DFT results

At the r²SCAN level, orthorhombic CoTiSi (No. 62) (under 4 GPa pressure) shows a longest Si–X distance (X = first-shell neighbor) of 2.604 Å and a ΔV/V of -1.953 %.